{"compound": "NaYbCu2F8", "space_group": "I422", "method": "r2SCAN", "unit cell volume [Å³]": 288.0, "number of formula units Z": 2, "volume per atom [Å³]": 12.00}
{"compound": "cadmium pyroniobate", "space_group": "Fd-3m", "method": "r2SCAN", "unit cell volume (88 atoms) [Å³]": 1121, "volume per atom [Å³]": 12.74}
{"compound": "HfW₄Si₃C₈", "space_group": "P3m1", "method": "r2SCAN", "unit cell volume [Å³]": 196.2, "number of atoms in the cell": 16, "volume per atom [Å³]": 12.26}
{"compound": "Ti₄Cd₃Hg", "space_group": "I4/mmm", "method": "HSE06", "unit cell volume [Å³]": 299.1, "number of atoms in the cell": 16}
{"compound": "Sr₆Ni₂AsCl₅", "space_group": "I4/mmm", "method": "r2SCAN+rVV10", "unit cell volume (Z = 2) [Å³]": 845.0}
{"compound": "Cs2K2AuCl3", "space_group": "P4/mmm", "method": "BEEF-vdW", "unit cell volume [Å³]": 337.3, "number of formula units Z": 1}
{"compound": "NiCoSi₂", "space_group": "P4/mmm", "method": "vdW-DF", "unit cell volume (Z = 1) [Å³]": 46.64}
{"compound": "LiCu₂Ge", "space_group": "Fm-3m", "method": "r2SCAN", "unit cell volume [Å³]": 198.6, "number of atoms in the cell": 16}
{"compound": "CdZnS₂", "space_group": "P3m1", "method": "PBEsol", "unit cell volume [Å³]": 175.7, "number of atoms in the cell": 8, "volume per atom [Å³]": 21.96}
{"compound": "Ti₂CuPd₅", "space_group": "I4/mmm", "method": "HSEsol", "unit cell volume (16 atoms) [Å³]": 226.6}
{"compound": "BaIn₂O₄", "space_group": "P2₁/c", "method": "vdW-DF3-opt2", "unit cell volume (56 atoms) [Å³]": 834.4}
{"compound": "FeCoNi₃", "space_group": "Cm", "method": "r2SCAN", "unit cell volume (10 atoms) [Å³]": 108.3}
{"compound": "BeCd3O4", "space_group": "I-42m", "method": "WC", "unit cell volume (16 atoms) [Å³]": 211.3}
{"compound": "ZrW₄B₅", "space_group": "Cmcm", "method": "r2SCAN", "unit cell volume [Å³]": 432.8, "number of atoms in the cell": 40, "volume per atom [Å³]": 10.82}
{"compound": "InGaAlSb₃", "space_group": "Cm", "method": "LDA", "unit cell volume [Å³]": 356.3, "number of formula units Z": 2}
{"compound": "LiPt7", "space_group": "Fm-3m", "method": "r2SCAN", "unit cell volume [Å³]": 473.6, "number of formula units Z": 4}
{"compound": "Ti₆InGa", "space_group": "P-6m2", "method": "PBEsol", "unit cell volume [Å³]": 133.0, "number of atoms in the cell": 8}
{"compound": "CsErZnSe₃", "space_group": "Cmcm", "method": "r2SCAN+rVV10", "unit cell volume [Å³]": 698.2, "number of atoms in the cell": 24}
{"compound": "CoNiAgAl₃", "space_group": "I4/mmm", "method": "PET-OMat-S (machine-learned potential)", "unit cell volume [Å³]": 321.1, "number of formula units Z": 4}
{"compound": "LaRu₃B₂", "space_group": "P6/mmm", "method": "r2SCAN+SOC", "unit cell volume [Å³]": 81.39, "number of atoms in the cell": 6, "volume per atom [Å³]": 13.57}
{"compound": "Ta₅Mo", "space_group": "P2/m", "method": "HSE06", "unit cell volume (Z = 1) [Å³]": 105.8}
{"compound": "SrCaAuSb", "space_group": "F-43m", "method": "BEEF-vdW", "unit cell volume (16 atoms) [Å³]": 475.2, "volume per atom [Å³]": 29.70}
{"compound": "CaPtBN", "space_group": "P4/nmm", "method": "PET-OMAD-S (machine-learned potential)", "unit cell volume (Z = 2) [Å³]": 106.5}
{"compound": "MgCdTe₂", "space_group": "R3m", "method": "PBEsol+D3", "unit cell volume (hexagonal axes) [Å³]": 400.6, "number of atoms in the cell": 12}